Calculated properties

Within r2SCAN, orthorhombic YZr₃ [Pmm2] is found to have a cell volume (4 atoms) of 101.4 Å³.
Within r2SCAN, HfMn2Rh3 [P-3m1] is found to have a cell volume of 90.48 Å³ and a number of atoms in the cell of 6.